LaOs4B4 (space group P42/n) | r2SCAN | unit cell volume 232.6 Å³ | number of atoms in the cell 18 | volume per atom 12.92 Å³
NaLi2AlF6 (space group R-3) | PET-MAD-S 1.6+D3(BJ) (machine-learned potential) | unit cell volume (hexagonal axes) 306.3 Å³ | number of formula units Z 3
rhombohedral MgHg2ZnSe4 (space group R3m) | r2SCAN | unit cell volume (hexagonal axes) 646.9 Å³ | number of formula units Z 3
orthorhombic Ti3N4 (titanium(IV) nitride) (space group Pnma) | r2SCAN | unit cell volume 279.1 Å³ | number of atoms in the cell 28
orthorhombic La5Ru2Pt2 (space group Cmce) | r2SCAN | unit cell volume 916.9 Å³ | number of formula units Z 4 | volume per atom 25.47 Å³
tetragonal MgTlSb (space group P4/nmm) | r²SCAN+rVV10 | unit cell volume (6 atoms) 174.1 Å³
Ta4Cr3 (space group I4/mmm) | r2SCAN | unit cell volume 211.9 Å³ | number of formula units Z 2
orthorhombic SiH3I (space group Cmc2_1) | r²SCAN+D4 | unit cell volume (Z = 4) 405.2 Å³ | volume per atom 20.26 Å³
HgZnS2 (space group Pmn21) | optPBE-vdW | unit cell volume 188.9 Å³ | number of atoms in the cell 8 | volume per atom 23.61 Å³
tetragonal MgLuNO (space group P4/mmm) | r2SCAN | unit cell volume (4 atoms) 47.69 Å³
δ-cesium lead iodide | SCAN | unit cell volume (Z = 4) 917.2 Å³
rhombohedral BaFe2TiO6 (space group R3) | PET-OMat-S (machine-learned potential) | unit cell volume (hexagonal axes) 369.8 Å³ | number of atoms in the cell 30
InSe (space group F-43m) | PBE+D3(BJ) | unit cell volume 275.2 Å³ | number of atoms in the cell 8 | volume per atom 34.40 Å³
Pb2Hg2SeTe3 (space group Cm) | r2SCAN | unit cell volume 548.8 Å³ | number of atoms in the cell 16 | volume per atom 34.30 Å³
rhombohedral YScSb2 (space group R-3m) | r²SCAN+rVV10 | unit cell volume (hexagonal axes) 328.2 Å³ | number of formula units Z 3 | volume per atom 27.35 Å³
monoclinic Fe3N2S (space group Cc) | r2SCAN | unit cell volume (Z = 4) 313.4 Å³